PuO2(IO3)2 [P21/c]; r²SCAN+rVV10; conventional cell volume: 342.8 Å³; number of formula units Z: 2; volume per atom: 15.58 Å³
Nb2SiTe4 [P21/c]; r²SCAN+rVV10; conventional cell volume (28 atoms): 726.9 Å³